triclinic NbS₃ by r2SCAN+rVV10 shifted to the HSE06 gap -> refractive index at long wavelengths 3.11, electronic permittivity 9.66, refractive index at 589 nm 3.43, birefringence at long wavelengths 0.487, birefringence at 589 nm 1.087, onset of direct absorption at 1 per μm 1.40 eV
K₂TiSb₂S₆ (space group C2/m, no. 12) by r2SCAN+rVV10 shifted to the HSE06 gap -> refractive index at long wavelengths 3.41, electronic permittivity 11.6, birefringence at long wavelengths 1.352, birefringence at 589 nm 1.182, onset of direct absorption at 1 per μm 1.21 eV